{"formula": "BaSrAg2Te2F2", "sg": "P4mm", "case": "Cd on Ag's site", "xc": "r2SCAN with HSE06 band edges", "unpaired electrons (charge +1)": 0.00, "unpaired electrons (charge 0)": 1, "unpaired electrons (charge -1)": 0.00}